r²SCAN+rVV10 run on GdCsSeS (space group P-6m2) finished: conventional cell volume (8 atoms) = 246.6 Å³
r²SCAN run on InAg5Ba (space group I-4m2) finished: conventional cell volume = 306.9 Å³, number of formula units Z = 2, volume per atom = 21.92 Å³
r²SCAN+rVV10 run on NbS2 (space group R-3m) finished: unit-cell volume (hexagonal axes, 9 atoms) = 179.4 Å³, volume per atom = 19.94 Å³
r²SCAN run on Na2HfF6 (sodium hexafluorohafnate) (space group P-62m) finished: unit cell volume (9 atoms) = 98.82 Å³, volume per atom = 10.98 Å³